{"compound": "Y2In on 4H-SiC(0001)", "method": "r2SCAN meta-GGA", "interfacial energy σ [J m-2]": 1.58}
{"compound": "spinel ZnSc₂S₄", "system": "(110) surface, top layer a half-occupied layer of ScS₂, then ZnScS₂, from the bulk band edges", "method": "r2SCAN meta-GGA", "conduction band minimum below the vacuum level [eV]": 5.4}